Computed values

Ca3Zr on amorphous ZrO2 by r2SCAN meta-GGA (remark: a learned potential made the glass; this method failed a lab check: effective work function on HfO₂) → WF_eff 3.58 eV
NbPt gate electrode on a-Al2O3 by r2SCAN meta-GGA (remark: a learned potential made the glass; this method failed a lab check: effective work function on HfO₂) → WF_eff 4.41 eV
crystalline Ti gate electrode on a-HfO2, with 7 O/nm² at the interface by r2SCAN meta-GGA (remark: a learned potential made the glass; this method failed its lab check) → WF_eff 3.757 eV
Hf3V gate electrode on a-Al2O3 by r2SCAN meta-GGA (remark: a learned potential made the glass; this method failed a lab check: effective work function on HfO₂) → WF_eff 3.60 eV
IrNi on amorphous Al2O3 by r2SCAN meta-GGA (remark: a learned potential made the glass; this method failed a lab check: effective work function on HfO₂) → WF_eff 4.558 eV
crystalline Nb3Mo gate electrode on a-HfSiO4, with 7 O/nm² at the interface by r2SCAN meta-GGA (remark: a learned potential made the glass; this method failed its lab check) → WF_eff 4.400 eV
Cu3Ir gate electrode on a-SiO2 by r2SCAN meta-GGA (remark: a learned potential made the glass) → WF_eff 4.120 eV, vacuum work function of the separated metal slab 4.383 eV, unrelaxed W_sep 0.512 J/m²
crystalline CrNb gate electrode on a-Al2O3, with 2 O/nm² at the interface by r2SCAN meta-GGA (remark: a learned potential made the glass; this method failed its lab check) → WF_eff 3.964 eV
largely disordered VY on amorphous Al2O3 with 4.5 O/nm² between them by r2SCAN meta-GGA (remark: a learned potential made the glass; this method failed its lab check) → WF_eff 3.007 eV
crystalline Nb3Pt gate electrode on a-HfSiO4, with 4.5 O/nm² at the interface by r2SCAN meta-GGA (remark: a learned potential made the glass; this method failed its lab check) → WF_eff 4.295 eV
Be on amorphous HfO2 by r2SCAN meta-GGA (remark: a learned potential made the glass; this method failed a lab check: effective work function on HfO₂) → WF_eff 3.50 eV